Computed values

Crystal & Symmetry & System & Functional & Remark & Result \\
\hline
AgAlSnSe$_4$ & I$\bar{4}$, #82 & - & r²SCAN+rVV10 & - & calculated E$_g$^dir 1.55 eV \\
2H-AgGaO2 & P63/mmc & holes & r²SCAN with spin–orbit coupling & The undoped crystal's own electrons and holes change the coefficient by 10 μV/K or more up to 10¹⁸ per cm³ at 900 K, and the second set's often at heavier doping and lower temperature too. Those values hang on the gap, and on giving electrons and holes the same relaxation time. r2SCAN usually makes a gap too narrow. HSE06 gives these bands a gap of 2.05 eV & S at carrier concentration 1e+18 cm⁻³ and T = 300 K 749 μV/K; S at carrier concentration 1e+19 cm⁻³ and T = 300 K 551 μV/K; S at carrier concentration 1e+20 cm⁻³ and T = 300 K 355 μV/K; S at carrier concentration 1e+21 cm⁻³ and T = 300 K 173 μV/K \\
Na$_3$NbS$_4$ & Fdd2, #43 & - & DFT (r2SCAN) & - & m$_h$* (∥ c) 7.4 m0; m$_h$* along b 14 m0; a-axis hole effective mass 27 m0 \\
Rb$_6$ICl$_5$ & C2/m, #12 & - & r²SCAN+rVV10 & - & valence-band hole effective mass at an angle of 4° to c 10 m0; hole effective mass at 4 degrees from the direction perpendicular to the bc plane 17 m0; m$_h$* along b 23 m0 \\
dysprosium iron boride (DyFe₂B₂) & I4/mmm, no. 139 & - & DFT (r2SCAN) & - & avg. Im ε$_{inter}$ for λ from 800 to 2500 nm 28 \\
Y$_3$InO$_6$ & R$\bar{3}$, #148 & small electron polaron & DFT (r2SCAN) & - & trapping energy 0.18 eV; energy level below the conduction band minimum 1.53 eV; lattice deformation energy 1.35 eV \\
Sc$_2$Mg$_3$Al$_3$ & P$\bar{6}$m2, #187 & - & DFT (r2SCAN) & - & first-neighbor distance r(Mg–Al) 2.98 Å; first-neighbor distance r(Sc–Al) 2.98 Å; first-neighbor distance r(Sc–Mg) 3.01 Å \\
Ge5Si11 & P1 & - & DFT (r2SCAN) & - & B$_0$ 89 GPa \\
AgMg(110) on an anti-anatase-structured Mo$_2$N(001) substrate & - & - & r²SCAN+rVV10 & - & interlayer distance at the interface 2.32 Å \\
ordered Ga$_{0.6}$In$_{0.4}$Bi & I$\bar{4}$m2, #119 & - & r²SCAN+SOC & - & cell volume per atom 35.1 A^3/atom \\
Ge(TeO$_3$)$_2$ & P2$_1$/c, #14 & hole self-trapping & DFT (r2SCAN) & - & trapping energy 0.50 eV; trap level above the valence band edge 1.78 eV; lattice deformation energy 1.28 eV \\
Ba$_2$TiOF$_6$ & Cc, #9 & - & DFT (r2SCAN) & - & C11 99.7 GPa; C12 42.1 GPa; C13 39.2 GPa; C22 94.9 GPa; C23 49.9 GPa; C33 110 GPa \\